RuMg<sub>2</sub>Er<sub>2</sub> (I4/mmm) by r²SCAN (remark: metallic, and in good metals electrons carry most of the heat) → κ<sub>e</sub> (Wiedemann–Franz, 300 K) 64 W/(m K), ratio of bulk modulus to shear modulus 1.71, v<sub>l</sub> 3.84 km/s, transverse acoustic velocity 2.20 km/s, mean sound speed 2.45 km/s, θ<sub>Debye</sub> 256 K, κ<sub>L</sub>,min 0.57 W/(m K)
Ta<sub>4</sub>Si<sub>2</sub>CN (P-3m1) by PBEsol → lowest ω<sub>opt</sub>(Γ) (< 0 if imaginary) 84.91 1/cm, phonon-limited in-plane resistivity ρ<sub>ab</sub> at 300 K 29.32 uOhm cm, phonon resistivity ρ<sub>ph</sub> parallel to c at T = 300 K 28.73 uOhm cm, total EPC strength λ 0.624, conduction-electron mean free path at 300 K 5.055 nm
AgPt<sub>2</sub>Sr<sub>2</sub> (C2/c) by r²SCAN → strontium electric field gradient (V<sub>zz</sub>) 6.11 ×10²¹ V/m², (V<sub>xx</sub> − V<sub>yy</sub>)/V<sub>zz</sub> at the Sr site 0.52, magnitude of C<sub>Q</sub>(Sr) 45.1 MHz, highest NQR transition frequency for Sr 7.35 MHz, silver electric field gradient (V<sub>zz</sub>) -11.6 ×10²¹ V/m², (V<sub>xx</sub> − V<sub>yy</sub>)/V<sub>zz</sub> at the Ag site 0.24
RhCaPN (P4/nmm) by r²SCAN → phosphorus electric field gradient (V<sub>zz</sub>) -2.94 ×10²¹ V/m², (V<sub>xx</sub> − V<sub>yy</sub>)/V<sub>zz</sub> at the P site 0.00, nitrogen electric field gradient (V<sub>zz</sub>) 0.47 ×10²¹ V/m², (V<sub>xx</sub> − V<sub>yy</sub>)/V<sub>zz</sub> at the N site 0.00, magnitude of C<sub>Q</sub>(N) 0.231 MHz, highest NQR transition frequency for N 0.173 MHz
CsAuPSe2S (C2/m) by r²SCAN+SOC → E<sub>g</sub> (r2SCAN+SOC) 1.48 eV
VNb<sub>3</sub>Al<sub>8</sub>Li<sub>4</sub>N<sub>16</sub> (P2<sub>1</sub>), (10-3) face by r²SCAN (remark: perhaps lowered by a distortion) → surface energy σ 1.80 J/m^2
IrCo<sub>2</sub>Y<sub>6</sub> (C2/m) by r²SCAN → Fermi-level density of states 0.62 per eV per atom
PtCoGe<sub>4</sub> (R-3m) by r²SCAN → real relative permittivity (n² − k²) at 633 nm 2.0, ε<sub>2</sub> at 633 nm 20
ScRh6Ga5 (C2/m), neutral Rh vacancy (next to 6 Ga, 6 Rh and 2 Sc), 36-atom cell by r²SCAN → DOS within ~0.4 eV of E<sub>F</sub> 0.309 states/eV per atom
Al<sub>3</sub>Y<sub>9</sub>SO<sub>2</sub> (P-3m1) by LDA → DOS within ~0.4 eV of E<sub>F</sub> 0.622 states/eV per atom
Ba<sub>5</sub>Sb (C2/m) by r²SCAN → antimony electric field gradient (V<sub>zz</sub>) -11.0 ×10²¹ V/m², (V<sub>xx</sub> − V<sub>yy</sub>)/V<sub>zz</sub> at the Sb site 0.56, magnitude of C<sub>Q</sub>(Sb) 144 MHz, highest NQR transition frequency for Sb 41.0 MHz
NpBa<sub>2</sub>I<sub>8</sub> (C2/m) by r²SCAN+U → E_above_hull 89 meV per atom, mass per unit volume 4.47 g cm⁻³
In<sub>3</sub>Sc<sub>4</sub>Ge (Pmm2) by r²SCAN → CIE L* 73, CIELAB a* -1, b* coordinate in CIELAB colour space 4, chroma C* 5
Dy<sub>2</sub>CuS<sub>2</sub>O<sub>14</sub>Te<sub>2</sub> (P-1) by r²SCAN → incompressibility 60 GPa
ZrP<sub>2</sub>Se<sub>6</sub> (P4<sub>2</sub>/m) by r²SCAN+rVV10 → nearest-neighbour P–Se distance 2.17 Å, nearest-neighbour Zr–Se distance 2.73 Å
BiAgP<sub>2</sub>S<sub>6</sub> (P-1) by r²SCAN+rVV10 → ratio of bulk modulus to shear modulus 1.63, v<sub>l</sub> 3.46 km/s, transverse acoustic velocity 2.01 km/s, mean sound speed 2.23 km/s, θ<sub>Debye</sub> 238 K, κ<sub>L</sub>,min 0.53 W/(m K)
Zn<sub>3</sub>AuPt<sub>2</sub> (P4/mmm) by r²SCAN → volume-specific absorption cross-section σ<sub>abs</sub>/V of a small sphere in H₂O (400–700 nm) 23 μm²/μm³, volume-specific absorption cross-section σ<sub>abs</sub>/V of a small sphere in H₂O (700–1350 nm) 3.4 μm²/μm³
InP(100) with a Hf overlayer by r²SCAN with HSE06 band edges (remark: this method failed a lab check: a barrier's change between two contacts on one III–V crystal; this method failed a lab check: a barrier's change between two nitrides or other such compounds on Si or Ge) → Φ<sub>Bn</sub> 0.292 eV, Φ<sub>Bp</sub> 1.04 eV
CsIn3O5 (Pnma) by r²SCAN → mean onsite force constant of the cesium atoms 58 N/m, mean onsite force constant of the indium atoms 261 N/m, mean onsite force constant of the oxygen atoms 164 N/m
CaZr2TeO8 (Cmmm), -3% biaxial strain in the (001) plane by HSEsol → calculated minimum direct band gap 4.825 eV, elastic strain energy 24.96 meV per atom, average in-plane normal stress (+ tensile, − compressive) -10.98 GPa
ZnGe<sub>2</sub>O<sub>5</sub> (C2/c) by HSE06 → cell volume per atom 11.3 Å³ per atom
Ga<sub>3</sub>Pt<sub>4</sub>Sr<sub>2</sub>Ge (P-4m2) by r²SCAN → hyperbolic window width 0.00 eV, interband ε<sub>2</sub> averaged over 800–2500 nm 40
film of monoclinic TaTe<sub>2</sub>(20-1) on cubic K<sub>2</sub>Se(111) by r²SCAN+rVV10 → shortest interatomic distance across the interface 3.50 Å, interface dipole 1.55 eV
Ni<sub>3</sub>Hf (Pm-3m) by HISS → lowest ω<sub>opt</sub>(Γ) (< 0 if imaginary) 143.5 1/cm
In3Ga3Sn8 (Immm) by r²SCAN → reflectivity for light of wavelength 450 nm 83 %, reflectivity for light of wavelength 550 nm 82 %, reflectivity for light of wavelength 633 nm 83 %, reflectivity for light of wavelength 650 nm 83 %
ScSbRu<sub>2</sub>O<sub>6</sub> (C2/m) by mBEEF → calculated bandgap energy 0.00 eV
Al<sub>3</sub>YCl<sub>12</sub> (P3<sub>1</sub>12), (10-12) face, terminated by Cl over Cl and 2 Cl, from the bulk band edges by r²SCAN+rVV10 → surface ionisation energy 8.24 eV
C<sub>22</sub>H<sub>24</sub>CdCl<sub>2</sub>N<sub>8</sub>O<sub>2</sub>S<sub>2</sub> (P-1) by r²SCAN+rVV10 → sulfur electric field gradient (V<sub>zz</sub>) 18.6 ×10²¹ V/m², (V<sub>xx</sub> − V<sub>yy</sub>)/V<sub>zz</sub> at the S site 0.88, magnitude of C<sub>Q</sub>(S) 31.1 MHz, highest NQR transition frequency for S 17.4 MHz, chlorine electric field gradient (V<sub>zz</sub>) 7.29 ×10²¹ V/m², (V<sub>xx</sub> − V<sub>yy</sub>)/V<sub>zz</sub> at the Cl site 0.44
CdCu<sub>2</sub>O<sub>4</sub> (I4<sub>1</sub>/amd), electrons by r²SCAN+SOC (remark: The undoped crystal's own electrons and holes change the coefficient by 10 μV/K or more up to 10¹⁸ per cm³ at 600 K and up to 10¹⁹ at 900 K, and the second set's often at heavier doping and lower temperature too. Those values hang on the gap, and on giving electrons and holes the same relaxation time. r2SCAN usually makes a gap too narrow. HSE06 gives these bands a gap of 2.40 eV) → (S²σ/τ)_max at T = 300 K 21 ×10¹⁰ W/(m K² s), (S²σ/τ)_max at T = 600 K 55 ×10¹⁰ W/(m K² s), (S²σ/τ)_max at T = 900 K 82 ×10¹⁰ W/(m K² s)
In<sub>5</sub>Bi<sub>3</sub>O<sub>12</sub> (Ia-3d) by r²SCAN shifted to the HSE06 gap → threshold energy for direct absorption of 10 per micrometer 3.87 eV, direct-transition absorption coefficient α(589 nm) 0.00 per μm, limiting efficiency of a 0.5-micrometre-thick solar cell based on the direct absorption spectrum 0.4 %
ZnTe (P6<sub>3</sub>/mmc), initial space group Cmcm by PBEsol → ΔE relative to P63/mmc -0.65 meV per atom
AgFeS<sub>2</sub>O<sub>8</sub> (C2/m) by r²SCAN+U → shear modulus of elasticity 24.9 GPa, Young modulus 63.7 GPa, Poisson ratio 0.28, mass per unit volume 3.86 g cm⁻³, K 33.3 GPa, universal anisotropic index 3.0